[optB88-vdW] TaNbW₅Mo [No. 160]: average DOS within approximately ±0.4 eV of the Fermi level = 0.456 states/eV per atom